DFT results

r2SCAN+D4 gives AlO(CNO) (Pmmn) a magnetic moment per formula unit of 0.00 μB.

WC gives CoCu2 (P-3m1) a magnetic moment of 1.43 μB per formula unit.

r2SCAN gives MnCr2GeSe6 (R3) (remark: other calculations of this phase find no net moment) a net moment of 9.58 μB/formula unit.

r2SCAN predicts that SmPd2Ge (Pnma) (remark: 4f moments left out) has a total magnetic moment of 0.00 μB per formula unit.